Within r2SCAN+rVV10, CrTe3 (P-1) is found to have a nearest-neighbour bond length d(Cr–Te) of 2.72 Å and a closest Te–Te contact distance of 2.74 Å.

Y4GaCTe (Cmcm, No. 63) was studied in DFT-r2SCAN, where its nearest-neighbour bond length d(Y–C) equals 2.38 Å, its nearest-neighbour bond length d(Y–Ga) equals 3.03 Å and its nearest-neighbour bond length d(Y–Te) equals 3.09 Å.

Within r2SCAN+U, manganese(II) hydrogen sulfate (P21/c, No. 14) is found to have a nearest-neighbour bond length d(H–O) of 0.99 Å, a nearest-neighbour bond length d(S–O) of 1.45 Å and a nearest-neighbour bond length d(Mn–O) of 2.15 Å.

Ba3NI3 (C2/m) was studied in r2SCAN+rVV10, where its nearest-neighbour bond length d(Ba–N) equals 2.40 Å and its nearest-neighbour bond length d(Ba–I) equals 3.49 Å.

AcAgHg (P-6m2, No. 187) was studied in DFT-r2SCAN, where its nearest-neighbour bond length d(Ag–Hg) equals 2.86 Å and its nearest-neighbour bond length d(Ac–Ag) equals 3.47 Å.

Ba2CmSbO6 (R-3, No. 148) was studied in DFT-r2SCAN, where its nearest-neighbour bond length d(Sb–O) equals 2.00 Å, its nearest-neighbour distance d(Cm–O) equals 2.31 Å and its nearest-neighbour bond length d(Ba–O) equals 2.81 Å.

Within r2SCAN+rVV10, Ag6TaNbS8 (P-4m2, No. 115) is found to have a nearest-neighbour bond length d(Ta–S) of 2.33 Å, a nearest-neighbour bond length d(Nb–S) of 2.34 Å and a nearest-neighbour bond length d(Ag–S) of 2.52 Å.

Within r2SCAN+U+rVV10, FeAl2I8 (C2/m, No. 12) is found to have a nearest-neighbour bond length d(Al–I) of 2.50 Å and a nearest-neighbour bond length d(Fe–I) of 2.85 Å.

Within DFT-r2SCAN, Cs3HfF7 (Cm) is found to have a nearest-neighbour bond length d(Hf–F) of 2.03 Å and a nearest-neighbour bond length d(Cs–F) of 2.86 Å.

Within r2SCAN+rVV10, Sr2MnNpSe5 (Cmc21, No. 36) is found to have a nearest-neighbour bond length d(Mn–Se) of 2.43 Å, a nearest-neighbour bond length d(Np–Se) of 2.77 Å and a nearest-neighbour bond length d(Sr–Se) of 3.08 Å.

V3CP (Pnma, No. 62) was studied in DFT-r2SCAN, where its nearest-neighbour bond length d(V–C) equals 1.95 Å and its nearest-neighbour bond length d(V–P) equals 2.40 Å.

Cs2Ga2As2O7 (Imm2, No. 44) was studied in DFT-r2SCAN, where its nearest-neighbour bond length d(As–O) equals 1.77 Å, its nearest-neighbour bond length d(Ga–O) equals 1.80 Å and its nearest-neighbour bond length d(Cs–O) equals 2.95 Å.

AcPtAl2Ge (I4mm, No. 107) was studied in DFT-r2SCAN, where its nearest-neighbour bond length d(Pt–Al) equals 2.48 Å, its nearest-neighbour bond length d(Pt–Ge) equals 2.57 Å and its nearest-neighbour bond length d(Ac–Ge) equals 3.24 Å.

KLi2Bi (Pmmn, No. 59) was studied in r2SCAN+rVV10, where its nearest-neighbour bond length d(Li–Bi) equals 2.86 Å and its nearest-neighbour bond length d(K–Li) equals 3.53 Å.

CdTc2O8 (P-3m1) was studied in r2SCAN+rVV10, where its nearest-neighbour bond length d(Tc–O) equals 1.69 Å and its nearest-neighbour bond length d(Cd–O) equals 2.25 Å.

LaPd6Pt6 (Immm, No. 71) was studied in DFT-r2SCAN, where its nearest-neighbour bond length d(Pd–Pt) equals 2.65 Å, its closest Pt–Pt contact distance equals 2.65 Å, its closest Pd–Pd contact distance equals 2.76 Å and its nearest-neighbour bond length d(La–Pd) equals 3.14 Å.

Cd3(PO4)2 (P21/c) was studied in DFT-r2SCAN, where its nearest-neighbour bond length d(P–O) equals 1.54 Å and its nearest-neighbour bond length d(Cd–O) equals 2.21 Å.

Within DFT-r2SCAN, Ag6Au3Sn (P21/m) is found to have a closest Ag–Ag contact distance of 2.86 Å, a nearest-neighbour bond length d(Ag–Au) of 2.88 Å and a nearest-neighbour bond length d(Ag–Sn) of 2.90 Å.

Within r2SCAN+rVV10, barium perrhenate (P-3m1, No. 164) is found to have a nearest-neighbour bond length d(Re–O) of 1.71 Å and a nearest-neighbour bond length d(Ba–O) of 2.66 Å.

Cs3NaPu2Br9 (P-3m1, No. 164) was studied in r2SCAN+rVV10, where its nearest-neighbour bond length d(Na–Br) equals 2.83 Å, its nearest-neighbour bond length d(Pu–Br) equals 2.85 Å and its nearest-neighbour bond length d(Cs–Br) equals 3.99 Å.

Co4AlS8 (F-43m, No. 216) was studied in DFT-r2SCAN, where its nearest-neighbour bond length d(Co–S) equals 2.21 Å and its nearest-neighbour bond length d(Al–S) equals 2.26 Å.

Within DFT-r2SCAN, Mg5Ag2In4 (Pbam, No. 55) is found to have a nearest-neighbour bond length d(Mg–Ag) of 2.81 Å, a nearest-neighbour bond length d(Ag–In) of 2.89 Å and a nearest-neighbour bond length d(Mg–In) of 3.08 Å.

Within r2SCAN+rVV10, ZnB2C8N8 (P-3m1) is found to have a nearest-neighbour bond length d(C–N) of 1.15 Å, a nearest-neighbour bond length d(B–C) of 1.58 Å and a nearest-neighbour bond length d(Zn–N) of 2.11 Å.

CsLi2(SH)3 (P21/m, No. 11) was studied in DFT-r2SCAN, where its nearest-neighbour bond length d(H–S) equals 1.34 Å, its nearest-neighbour bond length d(Li–S) equals 2.42 Å and its nearest-neighbour bond length d(Cs–S) equals 3.57 Å.

Within DFT-r2SCAN, Mg8Ir2In (Cm, No. 8) is found to have a nearest-neighbour bond length d(Mg–Ir) of 2.67 Å, a closest Mg–Mg contact distance of 2.72 Å and a nearest-neighbour bond length d(Mg–In) of 2.90 Å.

Tl2AgPdCl6 (I4/m, No. 87) was studied in r2SCAN+rVV10, where its nearest-neighbour bond length d(Pd–Cl) equals 2.41 Å, its nearest-neighbour bond length d(Ag–Cl) equals 2.56 Å and its nearest-neighbour bond length d(Tl–Cl) equals 3.36 Å.

Within DFT-r2SCAN, Sr4ScRh2O9 (P321, No. 150) is found to have a nearest-neighbour bond length d(Rh–O) of 1.99 Å, a nearest-neighbour bond length d(Sc–O) of 2.11 Å and a nearest-neighbour bond length d(Sr–O) of 2.42 Å.

Within r2SCAN+rVV10, Ba4PSe2Br (P2/m, No. 10) is found to have a nearest-neighbour bond length d(Ba–P) of 3.20 Å, a nearest-neighbour bond length d(Ba–Se) of 3.23 Å and a nearest-neighbour bond length d(Ba–Br) of 3.35 Å.

SbH3F8 (P21, No. 4) was studied in r2SCAN+rVV10, where its nearest-neighbour bond length d(H–F) equals 0.94 Å and its nearest-neighbour bond length d(Sb–F) equals 1.86 Å.

Within r2SCAN+rVV10, HgGeF5 (P-1) is found to have a nearest-neighbour bond length d(Ge–F) of 1.75 Å and a nearest-neighbour bond length d(Hg–F) of 2.25 Å.

Within r2SCAN+rVV10, Ca2YAgTe4 (P2/m) is found to have a nearest-neighbour bond length d(Ag–Te) of 3.06 Å, a nearest-neighbour bond length d(Y–Te) of 3.07 Å and a nearest-neighbour bond length d(Ca–Te) of 3.13 Å.

Within r2SCAN+U, Ca2CoRhO6 (P-1) is found to have a nearest-neighbour bond length d(Co–O) of 1.90 Å, a nearest-neighbour bond length d(Rh–O) of 1.94 Å and a nearest-neighbour bond length d(Ca–O) of 2.30 Å.